Simulation summary

formula & symmetry & functional & remark & result \\
\hline
LuYAl2O6 & R32, No. 155 & GGA-PBEsol & - & unit cell volume (hexagonal axes, Z = 3) 298.9 Å³ \\
Ag5Ga6O12 & I-4 & r²SCAN & - & unit cell volume 632.5 Å³; number of formula units Z 2 \\
Sc2SnAs & R-3m, No. 166 & LDA & - & unit cell volume (hexagonal axes) 254.7 Å³; number of atoms in the cell 12; volume per atom 21.23 Å³ \\
Cd5Se2Te3 & R3m, No. 160 & bond-order (force field) & - & unit cell volume (hexagonal axes) 939.0 Å³; number of formula units Z 3; volume per atom 31.30 Å³ \\
NiFeF6 & R-3, No. 148 & r²SCAN & - & unit cell volume (hexagonal axes) 279.1 Å³; number of atoms in the cell 24 \\
Si4C3Ge & P-43m, No. 215 & MS2 & - & unit cell volume (Z = 1) 101.9 Å³; volume per atom 12.74 Å³ \\
LaCrOSe2 & Pnma & r²SCAN & - & unit cell volume (Z = 4) 390.4 Å³ \\
MgBe2Se3 & C2 & r²SCAN & - & unit cell volume (Z = 4) 478.3 Å³ \\
CoPdGe & P-62m, No. 189 & r²SCAN & - & unit cell volume (Z = 3) 123.3 Å³ \\
HfGe2WO8 & Cmm2, No. 35 & GGA-PBEsol & - & unit cell volume (24 atoms) 258.6 Å³ \\
Ce5Fe2B6 & R-3m, No. 166 & r²SCAN & - & unit cell volume (hexagonal axes) 606.8 Å³; number of atoms in the cell 39 \\
Cs2TlGaF6 & Fm-3m & PBE+D3(BJ) & - & unit cell volume (40 atoms) 791.5 Å³ \\
Hf5Nb2N7 & P-1 & r²SCAN & - & unit cell volume (14 atoms) 159.7 Å³ \\
Ba2ZrTiS6 & Cm & r2SCAN+rVV10 & - & unit cell volume 485.8 Å³; number of formula units Z 2 \\
La2Au & Fm-3m, No. 225 & OFR2 & - & unit cell volume 385.7 Å³; number of formula units Z 4; volume per atom 32.14 Å³ \\
ZrSnS4 & P2/m, No. 10 & r2SCAN+rVV10 & - & unit cell volume (Z = 1) 138.9 Å³; volume per atom 23.15 Å³ \\
Ga2AlAs3 & P3m1, No. 156 & PET-OMAD-S (machine-learned potential) & - & unit cell volume 136.7 Å³; number of formula units Z 1; volume per atom 22.79 Å³ \\
MnSnGe & P4/nmm & SevenNet-0 (machine-learned potential) & not the ground state & unit cell volume 106.1 Å³; number of formula units Z 2 \\
V4CuNi3 & Fmm2 & PET-OMAD-S (machine-learned potential) & - & unit cell volume 371.6 Å³; number of formula units Z 4 \\
β-CuBr & - & GFN1-xTB (tight binding) & - & unit cell volume 98.11 Å³; number of atoms in the cell 4; volume per atom 24.53 Å³ \\
SeCl4 & P212121, No. 19 & PET-OMAD-S+D3(BJ) (machine-learned potential) & - & unit cell volume (20 atoms) 482.2 Å³ \\
W3Sn & Pm-3n, No. 223 & r²SCAN & - & unit cell volume 134.0 Å³; number of atoms in the cell 8 \\
CoPtNi2Al4 & I4mm, No. 107 & r²SCAN & - & unit cell volume (16 atoms) 197.5 Å³ \\
Rh2Pt4In7Sn & Pm & r²SCAN & - & unit cell volume (14 atoms) 291.7 Å³ \\
Ir2TaAl & P4/mmm, No. 123 & r²SCAN & - & unit cell volume 58.44 Å³; number of formula units Z 1; volume per atom 14.61 Å³ \\
LiHg2 & P6/mmm, No. 191 & r²SCAN & - & unit cell volume 64.17 Å³; number of atoms in the cell 3 \\
LiZn12 & I4/mmm, No. 139 & r²SCAN & - & unit cell volume 389.5 Å³; number of formula units Z 2 \\
HfPdCuSn & F-43m, No. 216 & HSE12s & - & unit cell volume 273.2 Å³; number of atoms in the cell 16; volume per atom 17.07 Å³ \\
Cr5B3 & I4/mcm, No. 140 & GGA-PBEsol & - & unit cell volume (32 atoms) 285.4 Å³ \\
2H-SiC & - & GGA-PBE & - & unit cell volume 41.93 Å³; number of formula units Z 2 \\
Li3SbSe2Te2 & Cmm2, No. 35 & GGA-PBEsol & - & unit cell volume (16 atoms) 535.2 Å³ \\
TiNbCSe & P-3m1, No. 164 & GGA-PBE & - & unit cell volume (Z = 2) 113.4 Å³; volume per atom 14.18 Å³ \\